Computed values

With r2SCAN with HSE06 band edges, we obtain for substitutional Sc on the Hf site in Ag3HfF7 (#8) (remark: further charges may be stable; Its formation energy is below zero at every Fermi level, so either the crystal takes up this defect in bulk, or a competing phase that would limit it isn't listed) an unpaired-spin count for q = 0 of 1 and an unpaired-spin count for q = -1 of 0.00.

With r2SCAN+rVV10, we obtain for InSbTe2 (P21/m) an unscreened free-carrier plasma energy ħω_p of 3.01 eV, a smallest principal value of unscreened ħω_p of 0.82 eV, a lowest-energy plasmon of 14.92 eV, a localized surface plasmon resonance quality factor −ε1/ε2 at 633 nm of 0.25 and a solar absorptance of an opaque sample of 31 %.